DFT results

[HSE06 with spin–orbit coupling] CsTh2(PO4)3 (C2/c), holes: S (900 K, doping 1e+18 cm⁻³) = 783 μV K⁻¹, S (900 K, doping 1e+19 cm⁻³) = 585 μV K⁻¹, S (900 K, doping 1e+20 cm⁻³) = 387 μV K⁻¹, S (900 K, doping 1e+21 cm⁻³) = 191 μV K⁻¹
[r²SCAN with spin–orbit coupling] Ta3S5 (P1, triclinic), electron carriers (remark: The undoped crystal's own electrons and holes change the coefficient by 10 μV/K or more up to 10²⁰ per cm³ at 300 K, up to 10²¹ at 600 K and up to 10²¹ at 900 K, and the second set's often at heavier doping and lower temperature too. Those values, of which some even have their sign reversed, hang on the overlap, and on giving electrons and holes the same relaxation time. r2SCAN can close a real gap. HSE06 gives these bands no gap): S (900 K, doping 1e+18 cm⁻³) = 47 μV K⁻¹, S (900 K, doping 1e+19 cm⁻³) = 45 μV K⁻¹, S (900 K, doping 1e+20 cm⁻³) = 28 μV K⁻¹, S (900 K, doping 1e+21 cm⁻³) = -50 μV K⁻¹